{"formula": "CaPr2ErZn2", "sg": "P4/mmm, tetragonal", "xc": "r2SCAN", "V/N [Å^3/atom]": 28.8}